Compound; Space group; Theory; Result
CuLaTe2; P-421m, #113; SCAN0; cell volume V (Z = 2) 258.9 Å³
Br5CuMn2; Cm, #8; r2SCAN+U+rVV10; "cell volume V 501.6 Å³; number of formula units Z 2"
Fe3AlN4; R3m; PBEsol; cell volume V (hexagonal axes, 24 atoms) 228.7 Å³
As2HfO7; P21, #4; r2SCAN; "cell volume V (20 atoms) 323.8 Å³; volume per atom 16.19 Å³"